CsFe3Te3 (cesium iron telluride) (space group P-3, no. 147) by r²SCAN => computed band gap 0.35 eV
intermetallic Ti2CrRh(100) surface (space group P4/mmm, no. 123), outermost layer half a layer of Ti, subsurface CrRh by r²SCAN => surface energy 2.50 J/m2